[PBEsol] TaWTcC2N (Amm2): net magnetization = 0.00 μB per atom
[r²SCAN] CaAs (P-62m, No. 189): ρ = 3.62 g/cm^3, formation energy ΔEcp relative to the most competing phases = -43 meV per atom, cohesive energy Ec = 3.76 eV atom⁻¹
[r2SCAN+rVV10] TlAgHgS2 (C2/m, No. 12): effective mass of holes in the b direction = 0.31 m_0, hole mass along an axis tilted 2° from [10−1] = 0.56 m_0, valence-band hole effective mass at an angle of 22° to the reciprocal axis c* = 2.8 m_0
[r2SCAN+rVV10] RbYMnSe3 (Cmcm): mean Bader basin volume V_Bader of Rb = 28.3 Å³, mean Bader basin volume V_Bader of Y = 15.1 Å³, mean Bader basin volume V_Bader of Mn = 14.2 Å³, mean Bader basin volume V_Bader of Se = 37.9 Å³
[MACE-MPA-0+D3(BJ) (machine-learned potential)] C3H3BrN2Se3 (P21/m, No. 11) (remark: doubtful: it relaxed to a cell whose proportions differ from the given one's by over 8%; without LO-TO splitting): highest-frequency Γ mode without LO–TO splitting = 3069 cm-1
[HSEsol] Sr7Ga16PoTe16Se16 (P2): calculated band gap = 1.85 eV
[r2SCAN and HSE06] Ba3SrRu2O9 (C2/c): static dielectric constant κ = 23.1
[r2SCAN+rVV10] Sr-åkermanite (distrontium magnesium disilicate) (P-421m, No. 113): net magnetization = 0.00 μB per atom
[DD-RSH-CAM] Cd3BeS4 (I-42m), S vacancy: ε(0/2+) − Ev = 1.69 eV, Ec − ε(0/2+) = 1.56 eV
[r²SCAN] RhCuGe2 (Pmc21, No. 26): orbital-resolved DOS at EF for Rh 4d (eV⁻¹ per Rh atom) = 0.37, orbital-resolved DOS at EF for Cu 3d (eV⁻¹ per Cu atom) = 0.10, orbital-resolved DOS at EF for Ge 4s (eV⁻¹ per Ge atom) = 0.063, orbital-resolved DOS at EF for Ge 4p (eV⁻¹ per Ge atom) = 0.23
[r2SCAN+rVV10] Rb2AgNbS4 (Fddd, No. 70): bulk modulus B = 20 GPa
[SevenNet-l3i5 (machine-learned potential)] LaNaSeTe (R-3m): Voigt–Reuss–Hill shear modulus = 10.52 GPa, VRH Young's modulus = 28.72 GPa, stiffness matrix element C11 = 50.52 GPa, stiffness matrix element C12 = 35.63 GPa, stiffness matrix element C13 = 27.52 GPa, stiffness matrix element C33 = 41.83 GPa
[r²SCAN] Nb4N5 (I4/m): Drude plasma frequency = 5.0 eV, rms electron speed at EF = 0.76 ×10⁶ m/s, N(EF) for both spins = 0.19 per eV per atom, electron-phonon coupling strength = 2.19, transport EPC parameter = 3.47, median phonon energy weighted by α_tr²F(ω)/ω = 7.0 meV
[r²SCAN] rhombohedral perovskite lanthanum aluminium oxide, missing O atom next to O-site N (v_O–N_O): lowest energy found at a separation of 5.37 Å relative to the nearest-neighbor pair (charge state +1) = 0.29 eV
[HSE06] BaScPuO6 (P-31c, No. 163): calculated smallest direct band-gap energy Eg,dir = 3.16 eV
[HSE06+SOC] La6Ge3S14 (P3): 900 K thermoelectric power (TEP) without doping = -630 μV/K